Computed values

Cd3ZnTe4 (space group R3m) by MACE-MPA-0 (machine-learned potential) → elastic constant C44 10.99 GPa, Poisson's ratio (Hill average) 0.338, longitudinal speed of sound in a polycrystal 3.134 km/s, transverse speed of sound in a polycrystal 1.552 km/s, elastic Debye temperature 158.5 K
Na3Sc3RhO8 (space group R-3m) by HSE → calculated band gap 1.72 eV